Computed values

With DFT-r2SCAN, we obtain for GaTaO₄ (space group Pna2₁, no. 33) a formation energy of -2.7 eV per atom.
With RPA@r2SCAN, we obtain for ordered Mo₀.₅W₀.₅B₂ (space group R3̄m, no. 166) (R-3m order with 14% unlike pairs) a formation energy of -0.4 eV per atom.
With r2SCAN+D3(BJ)-ATM, we obtain for AgSb₃Te₄ (space group I4/mmm, no. 139) a formation energy of 0.0 eV per atom.
With SOGGA, we obtain for RuZn₂Ga (space group P6₃/mmc, no. 194) a formation energy of -0.1 eV per atom.
Calculations on NaLiWO4 (space group I-4) with LAK (remark: doubtful: it includes the strain energy of another functional's geometry) yield a formation energy of -2.4 eV per atom.
With DFT-r2SCAN, we obtain for Mg₈Au₆Al (space group R3̄, no. 148) a formation energy of -0.5 eV per atom.
With r2SCAN+rVV10, we obtain for Cu3Mg2VO6 (space group C2/m) a formation energy of -2.0 eV per atom.
With r2SCAN+rVV10, we obtain for BaCa3Ni (space group Pmn21) a formation energy of 0.0 eV per atom.
With DFT-r2SCAN, we obtain for CaCuGa₅ (space group P4/mmm, no. 123) a formation energy of -0.2 eV per atom.
With WC, we obtain for Ba₂CaB₆O₁₂ (space group R3̄, no. 148) (remark: doubtful: it includes the strain energy of another functional's geometry) a formation energy of -2.8 eV per atom.
Calculations on Zn5O4 (space group P3m1) with DFT-r2SCAN yield a formation energy of -1.4 eV per atom.
With WC, we obtain for Al₅WCo₄ (space group P4/mmm, no. 123) (remark: doubtful: it includes the strain energy of another functional's geometry) a formation energy of -0.4 eV per atom.
With DFT-PBEsol, we obtain for NaKZnS₂ (space group P3m1, no. 156) a formation energy of -0.6 eV per atom.
With DFT-PBEsol, we obtain for Ni₂CoCuIn₈ (space group P422, no. 89) a formation energy of -0.1 eV per atom.
With DFT-r2SCAN, we obtain for RuNiCu3Al5 (space group P4mm) a formation energy of -0.5 eV per atom.
With DFT-r2SCAN, we obtain for Cs3PmNb2O8 (space group P-3m1) a formation energy of -2.8 eV per atom.
With DFT (LDA), we obtain for Rb₂ZrI₆ (space group Fm3̄m, no. 225) (remark: doubtful: it includes the strain energy of another functional's geometry) a formation energy of -1.5 eV per atom.
Calculations on Cs₂PdBiSb (space group C2/m, no. 12) (2 + 2 superlattice) with DFT-r2SCAN yield a formation energy of -0.6 eV per atom.
Calculations on VO₂ (space group Pbca, no. 61) with r2SCAN+U yield a formation energy of -2.5 eV per atom. In the lab, VO2 (monoclinic, P21/c) shows a formation enthalpy of -718 kJ/mol (298 K).
With DFT-PBEsol, we obtain for Ga₃SbNAs₃ (space group Amm2, no. 38) a formation energy of 0.1 eV per atom.
With DFT-PBEsol, we obtain for Rb4SSe (space group P4/mmm) a formation energy of -1.0 eV per atom.
With r2SCAN+rVV10, we obtain for C₂₀H₁₂B₂Br₂ (space group P2₁/c, no. 14) a formation energy of 0.0 eV per atom.
With DFT-PBEsol, we obtain for ZrTi₃Si₂Ge₂ (space group Pm, no. 6) a formation energy of -0.8 eV per atom.
Calculations on BaCuF4 (space group Cmc21) with DFT-r2SCAN yield a formation energy of -3.0 eV per atom.
With r2SCAN+rVV10, we obtain for BaSnSb2S6 (space group C2/c) a formation energy of -0.8 eV per atom.
With r2SCAN+rVV10, we obtain for RbNaTcCl₆ (space group P3̄1c, no. 163) a formation energy of -1.6 eV per atom.
Calculations on Cs3Nb2Cl9 (space group P63/mmc) with r2SCAN+rVV10 yield a formation energy of -2.0 eV per atom.
Calculations on HfTaSi (space group Fmmm, no. 69) with DFT-HSE06 (remark: doubtful: it includes the strain energy of another functional's geometry) yield a formation energy of -0.7 eV per atom.
With PET-OMat-S (machine-learned potential), we obtain for CaRhPdGe₂ (space group I4̄m2, no. 119) a formation energy of -0.7 eV per atom.
With DFT-r2SCAN, we obtain for YbCd3O4 (space group Cmmm) a formation energy of -1.8 eV per atom.
Calculations on Y2Sc4Se9 (space group P-3c1) with r2SCAN+rVV10 yield a formation energy of -2.0 eV per atom.
With DFT-r2SCAN, we obtain for Ba3GaGe3 (space group Imm2) a formation energy of -0.7 eV per atom.